Calculated properties

CuAu2Zn8 (C2/m) was studied in DFT-r2SCAN, where its C_abs/V of a small sphere in water (400–700 nm) equals 15 μm²/μm³ and its C_abs/V of a small sphere in water (700–1350 nm) equals 2.0 μm²/μm³.

Within r²SCAN+rVV10, EuAgSb (P63/mmc) is found to have a C_abs/V of a small sphere in water (400–700 nm) of 11 μm²/μm³ and a C_abs/V of a small sphere in water (700–1350 nm) of 2.6 μm²/μm³.

Within DFT-r2SCAN, SrMg2Pd2Sn2 (R-3m, #166) is found to have a C_abs/V of a small sphere in water (400–700 nm) of 29 μm²/μm³ and a C_abs/V of a small sphere in water (700–1350 nm) of 5.7 μm²/μm³.

HfTa5Mn6 (Cmmm, #65) was studied in DFT-r2SCAN, where its C_abs/V of a small sphere in water (400–700 nm) equals 6.8 μm²/μm³ and its C_abs/V of a small sphere in water (700–1350 nm) equals 2.6 μm²/μm³.

Within r²SCAN+rVV10, SrCa2N (R-3m) is found to have a C_abs/V of a small sphere in water (400–700 nm) of 39 μm²/μm³ and a C_abs/V of a small sphere in water (700–1350 nm) of 10 μm²/μm³.

PdPt5Sn2 (Pbam, #55) was studied in DFT-r2SCAN, where its C_abs/V of a small sphere in water (400–700 nm) equals 10 μm²/μm³ and its C_abs/V of a small sphere in water (700–1350 nm) equals 2.0 μm²/μm³.

Within r²SCAN+rVV10, Y6As2TeSe3 (C2/m, #12) is found to have a C_abs/V of a small sphere in water (400–700 nm) of 16 μm²/μm³ and a C_abs/V of a small sphere in water (700–1350 nm) of 24 μm²/μm³.

Within DFT-r2SCAN, ZrCuAu2 (Pmmn, #59) is found to have a C_abs/V of a small sphere in water (400–700 nm) of 18 μm²/μm³ and a C_abs/V of a small sphere in water (700–1350 nm) of 5.6 μm²/μm³.

Mg2Pd3In3 (P63/mcm, #193) was studied in DFT-r2SCAN, where its C_abs/V of a small sphere in water (400–700 nm) equals 15 μm²/μm³ and its C_abs/V of a small sphere in water (700–1350 nm) equals 3.5 μm²/μm³.

AuIn2Ga2 (P4/mbm) was studied in DFT-r2SCAN, where its C_abs/V of a small sphere in water (400–700 nm) equals 6.3 μm²/μm³ and its C_abs/V of a small sphere in water (700–1350 nm) equals 1.9 μm²/μm³.

Within DFT-r2SCAN, La2PdSn4 (Amm2) is found to have a C_abs/V of a small sphere in water (400–700 nm) of 15 μm²/μm³ and a C_abs/V of a small sphere in water (700–1350 nm) of 5.6 μm²/μm³.

In3Te (R-3m, #166) was studied in r²SCAN+rVV10, where its C_abs/V of a small sphere in water (400–700 nm) equals 11 μm²/μm³ and its C_abs/V of a small sphere in water (700–1350 nm) equals 3.6 μm²/μm³.

TiV4W3 (P4/mmm, #123) was studied in DFT-r2SCAN, where its C_abs/V of a small sphere in water (400–700 nm) equals 11 μm²/μm³ and its C_abs/V of a small sphere in water (700–1350 nm) equals 5.0 μm²/μm³.

Within DFT-r2SCAN, TiNb3Al4 (Pmn21, #31) is found to have a C_abs/V of a small sphere in water (400–700 nm) of 11 μm²/μm³ and a C_abs/V of a small sphere in water (700–1350 nm) of 4.1 μm²/μm³.

EuScAs (I4/mmm, #139) was studied in DFT-r2SCAN, where its C_abs/V of a small sphere in water (400–700 nm) equals 11 μm²/μm³ and its C_abs/V of a small sphere in water (700–1350 nm) equals 8.6 μm²/μm³.

SrAuAl (P-6m2) was studied in DFT-r2SCAN, where its C_abs/V of a small sphere in water (400–700 nm) equals 41 μm²/μm³ and its C_abs/V of a small sphere in water (700–1350 nm) equals 7.5 μm²/μm³.